Pt$_3$Ti$_2$Zr$_3$ in P6$_3$/mcm by r2SCAN => theoretical bandgap energy 0.00 eV
calcium magnesium silicide in Pnma, P at the Si position by HSE06 => (0/1+) donor level above the valence band 0.28 eV, (0/1+) donor level below the conduction band 0.01 eV
paraelectric CDP by vdW-DF-cx => ΔE$_f$ -1.89 eV atom⁻¹ [experimental value: formation enthalpy = -374 kcal/mol (298 K)]
Cu$_2$Ni$_7$ in P$\bar{3}$1m by r2SCAN => ΔE$_f$ 0.04 eV atom⁻¹
bismuth titanate niobate in I4mm by r2SCAN => electron effective mass 0.47 mₑ
Sn$_2$FrCl$_5$ in I4/mcm by r2SCAN+rVV10 => mean atoms-in-molecules (AIM) basin volume for Fr 40.9 Å^3, mean atoms-in-molecules (AIM) basin volume for Sn 22.4 Å^3, mean atoms-in-molecules (AIM) basin volume for Cl 31.3 Å^3
CuRhSrSb$_2$ in P4/nmm by r2SCAN => n(Sb 5p) per atom summed over filled states 3.8, DOS-weighted average of E − E$_F$ over occupied Sb 5p states -3.31 eV
RhNa$_9$Si$_6$O$_{18}$ in R3c by HSE06 => theoretical smallest direct gap 4.47 eV, theoretical band-gap energy (incl. SOC) 4.36 eV
In$_3$Pt$_4$Mg in I4/mmm by r2SCAN => L* (CIELAB colour) 82, colour parameter a* -1, colour coordinate b* 12, C*$_{ab}$ 12
ZnZr$_5$Sb$_9$ in P4/n, Sb-121 Mossbauer data by r2SCAN => mean isomer shift δ with respect to InSb 0.30 mm/s
SnHfCo$_2$O$_6$ in Pmn2$_1$ by r2SCAN+U+rVV10 => largest atom-resolved magnetic moment 2.49 μ_B, saturation magnetisation μ_0M_s 0.00 T, magnetic energy difference ΔE = E$_{other}$ − E$_{FM}$ (lowest-energy other order) -49 meV per magnetic atom
wurtzstannite copper zinc tin sulfide, Sb at the Sn position by r2SCAN with HSE06 band edges => (0/1+) donor level above the valence band 0.53 eV, (0/1+) donor level below the conduction band 0.70 eV, (1-/0) acceptor level above the valence band 0.68 eV, (1-/0) acceptor level below the conduction band 0.55 eV